{"formula": "monoclinic Ag5LaBa2S6", "sg": "C2/m", "case": "F replacing S (F_S), site 4i at 0.41 0 0.26", "xc": "r2SCAN with HSE06 band edges", "transition level (1+/1-) above E_v [eV]": 1.46, "transition level (1+/1-) below E_c [eV]": 0.80}
{"formula": "monoclinic WZnSr2O6", "case": "at 300 K", "xc": "r²SCAN", "lattice thermal conductivity κ_L of an individual 100 nm crystallite along the a axis [W m-1 K-1]": 2.3, "lattice thermal conductivity along the b axis within a single 100 nm grain [W m-1 K-1]": 2.3, "κ_L along c in a single 100 nm grain [W m-1 K-1]": 2.3}
{"formula": "Ag2HgSiSe3S", "sg": "Cm", "case": "interstitial Ag", "xc": "r2SCAN+rVV10, against HSE06's band edges", "defect donor level below the conduction band edge [eV]": 0.17, "acceptor transition level relative to the valence band maximum [eV]": 1.05, "distance of the deepest charge transition level from the closer band edge [eV]": 0.17}
{"formula": "trigonal Cu3Ni2", "sg": "P-3m1", "xc": "PBEsol", "lowest zone-center optical phonon frequency (negative if imaginary) [cm^-1]": 86.20}
{"formula": "tetragonal Au2SrS2", "sg": "I4_1/amd", "case": "H interstitial defect (H_i)", "xc": "HSE06", "transition level (1+/1-) above E_v [eV]": 1.62, "transition level (1+/1-) below E_c [eV]": 0.80}
{"formula": "NbS", "sg": "P3m1", "xc": "HSEsol", "average DOS within approximately ±0.4 eV of the Fermi level [states/eV per atom]": 0.467}
{"formula": "monoclinic RhY2Ge", "sg": "P2_1/m", "xc": "r²SCAN", "bulk elastic modulus [GPa]": 89}
{"formula": "Pm-3m YMg (100)/Cmc2_1 Y3GaO6 (110) Schottky contact", "xc": "r2SCAN+rVV10 with HSE06 band edges", "remark": "this method failed a lab check: a barrier's change between two metals on one substrate", "n-type Schottky barrier height [eV]": 1.20, "p-type Schottky barrier height [eV]": 4.24}
{"formula": "a-Al0.8Si0.2O1.6/InSb insulator-semiconductor interface", "xc": "r2SCAN with hybrid band edges", "remark": "a learned potential made the glass; this method failed its lab check", "electron tunneling barrier [eV]": 3.478, "hole tunneling barrier [eV]": 4.039}
{"formula": "hexagonal Ta3FeS6", "sg": "P6_322", "case": "(0001) surface plane, terminated by half a plane of Fe, with 3 S beneath", "xc": "r²SCAN", "surface energy γ [J/m²]": 0.60}
{"formula": "tetragonal UK2O4", "sg": "I4/mmm", "case": "neutral K vacancy defect (Vac_K), 35-atom cell", "xc": "r²SCAN", "remark": "doubtful", "total magnetization of the cell [Bohr magnetons]": 0.998}
{"formula": "tetragonal Co2BaGe2", "sg": "I4/mmm", "xc": "r²SCAN", "modulus of rigidity (G) [GPa]": 35.9, "Young's modulus [GPa]": 89.2, "transverse contraction ratio": 0.24, "density [g/cm3]": 6.59, "bulk modulus (K) [GPa]": 57.6, "universal anisotropy factor A_U": 1.1}
{"formula": "monoclinic Ga2O3", "case": "Cl interstitial defect (Cl_i)", "xc": "r2SCAN, against HSE06's band edges", "defect donor level below the conduction band edge [eV]": 1.39, "acceptor transition level relative to the valence band maximum [eV]": 2.78, "distance of the deepest charge transition level from the closer band edge [eV]": 1.39}
{"formula": "orthorhombic In4Pt4Ba3", "sg": "Immm", "xc": "r²SCAN", "small-sphere absorption in water over the 400–700 nm range [μm²/μm³]": 15, "small-sphere absorption in water over the 700–1350 nm range [μm²/μm³]": 7.2}
{"formula": "monoclinic NiMgF5", "sg": "P2_1/c", "xc": "r2SCAN+U", "average spin moment m_s per Ni site including the moments it induces [Bohr magnetons]": 1}
{"formula": "tetragonal HfSiTe", "sg": "P4/nmm", "xc": "r2SCAN with spin–orbit coupling", "remark": "The undoped crystal's own electrons and holes change the coefficient by 10 μV/K or more up to 10²¹ per cm³ at 300 K, up to 10²¹ at 600 K and up to 10²¹ at 900 K, and the second set's often at heavier doping and lower temperature too. Those values, of which some even have their sign reversed, hang on the overlap, and on giving electrons and holes the same relaxation time. r2SCAN can close a real gap. HSE06 gives these bands no gap", "intrinsic thermopower at 300 K [uV/K]": -2, "intrinsic thermopower at 900 K [uV/K]": -4}